{"formula": "LiNiPO4", "sg": "Cmcm", "case": "neutral oxygen vacancy", "xc": "r2SCAN+U", "vacancy-induced change in total magnetic moment [μB]": 0.00}
{"formula": "KB4CN3", "sg": "Pmm2", "case": "neutral nitrogen vacancy", "xc": "r2SCAN meta-GGA", "vacancy-induced change in total magnetic moment [μB]": 1}